Calculated properties

La₃BO₃N₂ in Pnma was studied in r²SCAN, where its C_V at 50 K equals 35.1 J/(mol K), its C_V at 100 K equals 87.3 J/(mol K), its C_V at 200 K equals 144.0 J/(mol K), its C_V at 298 K equals 171.9 J/(mol K), its C_V at 600 K equals 205.2 J/(mol K) and its C_V at 1000 K equals 216.9 J/(mol K). Ti₄NiZn₅ in P4/mmm was studied in r²SCAN, where its E_hull equals 64 meV per atom, its E_coh equals 3.32 eV/atom, its D(E_F) equals 0.54 per eV per atom, its bare linear specific-heat coefficient γ_b equals 12.7 mJ/(mol K²) and its density equals 6.56 g/cm^3. Mg₂VAu₈ in C2/m was studied in r²SCAN, where its E_hull equals 48 meV per atom, its E_coh equals 3.52 eV/atom, its D(E_F) equals 0.35 per eV per atom, its bare linear specific-heat coefficient γ_b equals 9.2 mJ/(mol K²), its density equals 14.71 g/cm^3 and its ΔE_f with SOC equals -0.306 eV/atom. FeCo₂SnN in P4/mmm was studied in r²SCAN, where its E_hull equals 169 meV per atom, its E_coh equals 4.36 eV/atom, its D(E_F) equals 0.27 per eV per atom, its bare linear specific-heat coefficient γ_b equals 3.15 mJ/(mol K²), its density equals 8.88 g/cm^3 and its ΔE_f with SOC equals 0.079 eV/atom. Within r²SCAN, La6C3F2 in C2/m is found to have an E_hull of 11 meV per atom, an E_coh of 5.65 eV/atom, a D(E_F) of 0.44 per eV per atom, a bare linear specific-heat coefficient γ_b of 11.4 mJ/(mol K²) and a density of 6.32 g/cm^3. Cu₁₁Sb₃:Zn (3 Zn_Sb per 6 Sb sites) was studied in r²SCAN, where its volume change relative to the constituent elements equals -7.65 %, its formation energy equals 0.0142 eV/atom and its signed distance to the convex hull of competing phases (negative if stable) equals 0.037 eV/atom. H₂S (hydrogen sulfide) in Pbcm was studied in r2SCAN+rVV10, where its 50 K vibrational entropy equals 9.0 J/(mol K), its 100 K vibrational entropy equals 23.4 J/(mol K), its 200 K vibrational entropy equals 46.2 J/(mol K), its 298 K vibrational entropy equals 63.0 J/(mol K), its 600 K vibrational entropy equals 97.5 J/(mol K) and its 1000 K vibrational entropy equals 127.2 J/(mol K). Within r²SCAN, CrSiAsO in Pmc2₁ is found to have a C_V at 50 K of 15.2 J/(mol K), a C_V at 100 K of 41.6 J/(mol K), a C_V at 200 K of 69.6 J/(mol K), a C_V at 298 K of 82.0 J/(mol K), a C_V at 600 K of 94.0 J/(mol K) and a C_V at 1000 K of 97.6 J/(mol K).